{"formula": "O₆RhSc₃", "sg": "R3̄, No. 148", "case": "He at an interstitial site", "xc": "r2SCAN", "remark": "in a cell of 20 atoms", "binding energy for single-He insertion [eV]": -1.10, "relaxation volume of one He interstitial [Å^3]": 2.5}
{"formula": "Nb2Mo2AlC3", "sg": "P63/mmc", "case": "interstitial He", "xc": "r2SCAN", "binding energy for single-He insertion [eV]": -2.88, "relaxation volume of one He interstitial [Å^3]": 6.1, "change in total magnetic moment of the cell on adding one He atom [μB]": 0.00}